Simulation summary

## Pnnm InS(100) on Fd-3m Si(110)
r²SCAN+rVV10 with HSE06 band edges results
E<sub>v</sub>(InS) - E<sub>v</sub>(Si): -1.38 eV
E<sub>c</sub>(InS) - E<sub>c</sub>(Si): -0.606 eV

## YNiO<sub>2</sub> in P4/mmm, fixed LaNiO<sub>2</sub> cell
HSE results
remark: doubtful
c<sub>44</sub>: 2.02 GPa
highest spin magnetic moment among all atomic sites: 1.033 μ_B
ν<sub>H</sub>: 0.358

## Rb<sub>3</sub>Cr(O<sub>2</sub>)<sub>4</sub> in I-42m
r²SCAN results
energy above the hull (EAH): 231 meV per atom
E<sub>coh</sub>: 3.63 eV per atom
volumetric mass density: 3.82 g/cm^3

## InBrF<sub>2</sub> in P3<sub>2</sub>21
r²SCAN+rVV10 results
formation enthalpy: -2.1 eV per atom

## ScInSe<sub>2</sub> in P-3m1
PET-MAD-S 1.6 (machine-learned potential) results
remark: without LO-TO splitting
maximum zone-center phonon frequency (no LO-TO splitting): 269 cm^-1

## wurtzite beryllia in P6<sub>3</sub>mc, O-site vacancy (V<sub>O</sub>)
HSE results
remark: some electrons of v_O(-4) may be the host's own; v_O(-4) has rearranged away from the named sites; v_O(-4) may not be converged; the host may rearrange around v_O(-4)
metastable transition level ε(3-/4-) measured from the VBM: 8.74 eV
metastable transition level ε(3-/4-) measured down from the CBM: 0.84 eV

## rock-salt yttrium mononitride, Hf substitutional on Y (Hf<sub>Y</sub>), growth conditions giving the lowest defect formation energy
r²SCAN with HSE06 band edges results
remark: further charges may be stable; Its formation energy is below zero at every Fermi level, so either the crystal takes up this defect in bulk, or a competing phase that would limit it isn't listed
defect formation energy at mid-gap: -0.98 eV

## Hf3Ti2S5Se5 in Cm, sheet, 1 layer
rVV10 results
formation enthalpy: -1.3 eV per atom

## Nb<sub>2</sub>O<sub>2</sub>(SO<sub>4</sub>)<sub>3</sub> in Pna2<sub>1</sub>, interstitial H (H<sub>i</sub>)
HSE results
transition level ε(+/0) measured from the VBM: 3.70 eV
transition level ε(+/0) measured down from the CBM: 1.05 eV
transition level ε(0/-) measured from the VBM: 3.90 eV
transition level ε(0/-) measured down from the CBM: 0.85 eV

## CaRhCoP2 in I-4m2, neutral Rh-on-Co antisite, 25-atom cell, from the pure elements
GGA-PBEsol results
defect formation enthalpy ΔH<sub>f</sub>: -0.4 eV

## Tl2Pb2USe6 in C2/m
r²SCAN+rVV10 results
energy above the hull (EAH): 60 meV per atom
E<sub>coh</sub>: 3.79 eV per atom
volumetric mass density: 7.32 g/cm^3
formation energy per atom including spin-orbit coupling: -0.734 eV per atom

## scandium monotelluride in P6<sub>3</sub>/mmc, +0.8% equibiaxial strain in (0001)
TM results
DOS within ~0.2 eV of E<sub>F</sub>: 0.539 states/eV per atom
strain energy E<sub>s</sub>: 0.414 meV per atom
average in-plane stress (tensile positive): 0.476 GPa